First-principles data

Within DFT-PBE, tetragonal U₄Pt₂C₃ in #123 is found to have a unit-cell volume of 151.3 Å³, a number of atoms in the cell of 9 and a volume per atom of 16.81 Å³.